Computed values

Task: estimate the AM05 result for a neutral missing yttrium atom (v_Y) in InYSe3 in R3c, No. 161 (vs. pure elements, 30 atoms/cell) (remark: doubtful: it includes the strain energy of another functional's geometry).
Answer: E_form 6.3 eV

Task: estimate the HSE06 result for a neutral missing magnesium atom (v_Mg) in Ga3Pd2RhMg3 in P-62m, No. 189 (vs. pure elements, 27 atoms/cell) (remark: doubtful: it includes the strain energy of another functional's geometry).
Answer: E_form 1.8 eV

Q: What does MS-PBEl give for a neutral helium interstitial defect (He_i) in ordered IrGa0.75Al0.25 in P4/mmm, No. 123 (vs. pure elements, 32 atoms/cell) (remark: doubtful: it includes the strain energy of another functional's geometry)?
A: The E_form is 5.2 eV.

Task: estimate the PBEsol result for a neutral lithium interstitial defect (Li_i) in PbFCl-type CeOCl (vs. pure elements, 24 atoms/cell).
Answer: E_form 1.2 eV

Q: What does r2SCAN give for a neutral missing zinc atom (v_Zn) in Zn11Sr in I41/amd, No. 141 (Zn-rich growth, Wyckoff site 4b at x = 0, y = 0.25, z = 0.38)?
A: The E_form is 0.7 eV.

Q: What does r2SCAN give for a neutral missing titanium atom (v_Ti) in half-Heusler RhTiSb (titanium-rich environment)?
A: The E_form is 4.0 eV.

Q: What does r2SCAN give for a neutral missing selenium atom (v_Se) in Cr4InCuSe8 in F-43m, No. 216 (16e site (0.39, 0.39, 0.39), under Se-rich conditions)?
A: The E_form is 2.2 eV.

Q: What does HSE06 give for a neutral P vacancy in Ba5SbP2 in Fmmm (32-atom cell, from the pure elements) (remark: doubtful: it includes the strain energy of another functional's geometry)?
A: The E_form is 3.4 eV.

Q: What does MACE-MPA-0 (machine-learned potential) give for a neutral missing phosphorus atom (v_P) in Ge3P4 in P-43m, No. 215 (supercell of 28 atoms, under germanium-rich conditions)?
A: The E_form is 0.7 eV.

Task: estimate the r2SCAN result for a neutral Ti vacancy (site 1 of 3) in Hf2Ti3Al2C3 in R3m (40-atom cell, from the pure elements).
Answer: E_form 6.1 eV

Task: estimate the r2SCAN result for a neutral Sb vacancy in PdSbF6 in Fm-3m (32-atom cell, from the pure elements) (remark: doubtful).
Answer: E_form 7.0 eV

Q: What does r2SCAN+SOC give for a neutral C vacancy (next to 1 Mo, 3 Ta and 2 V) in Ta4VMoC4 in P-1 (30-atom cell, from the pure elements) (remark: doubtful: it includes the strain energy of another functional's geometry)?
A: The E_form is 0.6 eV.

Q: What does PBEsol give for a neutral Ti vacancy in Ti3IrRhIn3 in P-6 (24-atom cell, from the pure elements)?
A: The E_form is 2.6 eV.

Task: estimate the BEEF-vdW result for a neutral missing silicon atom (v_Si) in Os2YSi2 in I4/mmm, No. 139 (vs. pure elements, 25 atoms/cell) (remark: doubtful: it includes the strain energy of another functional's geometry).
Answer: E_form 4.2 eV

Q: What does PET-OMat-S (machine-learned potential) give for a neutral missing zirconium atom (v_Zr) (next to 2 C and 4 N) in NbZrCN in Pmm2, No. 25 (vs. pure elements, 32 atoms/cell)?
A: The E_form is 4.0 eV.

Q: What does r2SCAN give for a neutral missing zirconium atom (v_Zr) in Pd3ZrGe3Si in Pm, No. 6 (vs. pure elements, 32 atoms/cell)?
A: The E_form is 2.1 eV.

Task: estimate the r2SCAN result for a neutral S vacancy in Zn3AlAsS3 in R3m (S-rich).
Answer: E_form 3.9 eV

Task: estimate the r2SCAN result for a neutral missing oxygen atom (v_O) in Pd2La2O5 in P42/m, No. 84 (oxygen-rich environment).
Answer: E_form 3.5 eV

Task: estimate the SevenNet-0 (machine-learned potential) result for a neutral missing arsenic atom (v_As) in UAsS in P4/nmm, No. 129 (vs. pure elements, 24 atoms/cell).
Answer: E_form 1.1 eV

Task: estimate the HSE06 result for a neutral missing germanium atom (v_Ge) (site 2 of 2) in Rh4MgGe6 in I-42m, No. 121 (vs. pure elements, 33 atoms/cell) (remark: doubtful: it includes the strain energy of another functional's geometry).
Answer: E_form 2.4 eV

Q: What does r2SCAN give for a neutral missing niobium atom (v_Nb) (4-fold site) in Nb4SiC2 in Cmcm, No. 63 (vs. pure elements, 42 atoms/cell)?
A: The E_form is 4.3 eV.

Task: estimate the PBEsol result for a neutral hydrogen interstitial defect (H_i) in CrY3Mg2S8 in R-3m, No. 166 (vs. pure elements, 28 atoms/cell).
Answer: E_form 0.7 eV

Task: estimate the r2SCAN+rVV10 result for a neutral missing platinum atom (v_Pt) in PtBaSb in P-6m2, No. 187 (platinum-rich environment).
Answer: E_form 1.1 eV

Task: estimate the BLYP result for a neutral hydrogen interstitial defect (H_i) in Y8As3PS3 in R-3m, No. 166 (vs. pure elements, 30 atoms/cell) (remark: doubtful: it includes the strain energy of another functional's geometry).
Answer: E_form -0.6 eV